Crystal & Space group & Method & net magnetic moment [μB per formula unit] \\
\hline
Co6Ir2Ga7Al2 & P-3m1 & DFT-PBEsol & 0.00 \\